| compound | space group | case | functional | density [g/cm³] | cohesive energy [eV/atom] |
|---|---|---|---|---|---|
| CdPbSe2 | P3m1 | non-spin-polarized | r²SCAN+rVV10 | 6.75 | 3.11 |